Simulation summary

DFT-r2SCAN run on PdBaP2 (Cmcm) finished: Re(ε) at 633 nm = -1.4, imaginary relative permittivity (2nk) at 633 nm = 7.8
DFT-r2SCAN run on SnPd4Sr2Ge3 (P-4m2) finished: Re(ε) at 633 nm = -11, imaginary relative permittivity (2nk) at 633 nm = 11